Computed values

As measured, SrC2 (I4/mmm) has a formation enthalpy of -84.5 kJ/mol (tetragonal, 298 K).
Task: estimate the r2SCAN0 result for strontium dicarbide-I.
Answer: energy of formation -0.1 eV per atom